zinc bromide ZnBr2 (I4_1/acd, No. 142), Zn_i; r²SCAN+rVV10 with HSE06 band edges (remark: further charges may be stable); full width at half maximum of the emission band at 300 K for hole capture at charge +1: 0.56 eV
Rb2NiRhF6 (I4/mmm); r²SCAN+U; distance to the convex hull: 91 meV per atom; ρ: 5.13 g/cm^3
calcium iridium germanide CaIr2Ge2 (I4/mmm, No. 139); r2SCAN; ρ: 10.55 g/cm^3; energy relative to competing phases: -99 meV per atom; E_coh per atom: 5.54 eV atom⁻¹; electronic density of states at the Fermi level N(E_F): 0.25 per eV per atom
calcium rhodium ruthenium oxide CaRhRuO6 (P-31c, No. 163); r2SCAN; electric field gradient V_zz at Ca: 0.39 ×10²¹ V/m²; Ca quadrupolar asymmetry parameter η_Q: 0.00; magnitude of e²qQ/h at the Ca site: 0.386 MHz; highest pure quadrupole resonance frequency of calcium: 0.083 MHz; electric field gradient V_zz at Rh: -11.1 ×10²¹ V/m²; Rh quadrupolar asymmetry parameter η_Q: 0.00
ordered Hf0.5Zr0.5O2 (I4_1md, No. 109), at T = 300 K; r2SCAN; frequency below which phonons contribute 50% of κ_L in 100 nm grains: 161 cm-1; frequency below which phonons contribute 90% of κ_L in 100 nm grains: 502 cm-1
CsGdSe4 (P4/nbm); r²SCAN+rVV10; in-plane (ab) hole effective mass: 0.35 mₑ
aluminum antimonide AlSb; r²SCAN+rVV10; ω_max: 346 cm-1; highest longitudinal-optic mode frequency at the Brillouin zone centre: 337 cm-1; arithmetic mean of the phonon frequencies: 200 cm-1; Debye temperature from the mean phonon frequency: 383 K; max. phononic bandgap width: 136 cm-1; zero-point energy correction: 37.1 meV per atom [experiment: zone-centre LO phonon = 340 cm⁻¹ (300 K), Debye temperature = 292 K]
CaLa3Ga4 intermetallic (P4/mmm, No. 123); r2SCAN; small-sphere absorption in water over the 400–700 nm range: 17 μm²/μm³; small-sphere absorption in water over the 700–1350 nm range: 3.9 μm²/μm³